crystal & space group & case & experimental value & functional & result \\
\hline
Au$_3$IrOF$_4$ & P-1 & - & - & r²SCAN & largest atom-resolved magnetic moment 0.31 μ_B; magnetic polarization J 0.01 T; magnitude of the spin polarization at the Fermi level 1 % \\
BaYTe₂F & #123 & temperature: 300 K & - & r2SCAN+rVV10 & median phonon group velocity (heat-carrying modes, minimum-κ direction) 2.1 km/s; median lifetime of the phonons responsible for heat conduction along the hardest heat-flow direction 2.3 ps \\
CaGdPd$_2$As$_2$ & P6$_3$/mmc & - & - & r2SCAN, with independent particles & extinction coefficient k of the film at 193 nm 1.58; 193 nm refractive index (RI) of the film 1.64; thickness needed to block 193 nm light to OD 3 68 nm \\
Ir & P6$_3$/mmc & - & Ir (Fm-3m): resistivity 4.9 μΩ cm (293 K) & PBEsol+SOC & electron-phonon resistivity at 300 K 9.4 micro-ohm cm \\